Simulation summary

Within RPBE, La$_2$CdGe (Amm2, #38) is found to have a volume of the unit cell (8 atoms) of 246.5 Å³.
Within r²SCAN+U, KPbNiF$_6$ (P312, #149) is found to have a unit cell volume of 156.5 Å³ and a number of formula units Z of 1.
Within rVV10, scandium(III) iodide (Cmcm, #63) is found to have a unit cell volume of 591.2 Å³ and a number of atoms in the cell of 16.
ScZrRu$_3$Ni$_3$ (P$\bar{4}$m2, #115) was studied in DFT (PBEsol), where its cell volume V (Z = 1) equals 109.1 Å³.
Within GFN1-xTB (tight binding), Al$_5$GaP$_2$As$_4$ (Cm, #8) is found to have a cell volume (Z = 2) of 522.2 Å³.
Cu$_2$BrI (P4$_2$cm, #101) was studied in rVV10, where its conventional cell volume equals 219.7 Å³ and its number of formula units Z equals 2.
Within PET-OMAD-S (machine-learned potential), NaScW$_2$O$_8$ (I$\bar{4}$, #82) is found to have a unit-cell volume (24 atoms) of 277.5 Å³.
In$_2$GaSbAs$_2$ (I$\bar{4}$m2, #119) was studied in DFT (r2SCAN), where its cell volume V equals 343.2 Å³ and its number of atoms in the cell equals 12.
MgYAuCu (F$\bar{4}$3m, #216) was studied in SevenNet-0 (machine-learned potential), where its unit cell volume (Z = 4) equals 317.8 Å³ and its volume per atom equals 19.86 Å³.
SrMgPd$_2$Cd (I$\bar{4}$m2, #119) was studied in r²SCAN+SOC, where its unit cell volume (10 atoms) equals 223.4 Å³.
HfW$_2$TiO$_8$ (Immm, #71) was studied in PET-OMat-S (machine-learned potential) (remark: doubtful: it relaxed to a cell whose proportions differ from the given one's by over 8%), where its volume of the unit cell equals 289.5 Å³ and its number of formula units Z equals 2.
TlAlSi$_3$O$_8$ (P$\bar{1}$, #2) was studied in DFT (r2SCAN), where its volume of the conventional unit cell equals 373.9 Å³, its number of atoms in the cell equals 26 and its volume per atom equals 14.38 Å³.
Within DFT (PBEsol), UCuSn (P6$_3$/mmc, #194) is found to have a cell volume of 114.4 Å³ and a number of atoms in the cell of 6.
LiPAsN (I2$_1$2$_1$2$_1$, #24) was studied in DFT (r2SCAN), where its volume of the unit cell (16 atoms) equals 230.9 Å³.
Within r²SCAN+rVV10, Sr2AlO3H (I4mm) is found to have a unit cell volume of 179.2 Å³ and a number of formula units Z of 2.
NiTi2S4 (C2/m) was studied in DFT (r2SCAN), where its cell volume (Z = 2) equals 227.9 Å³.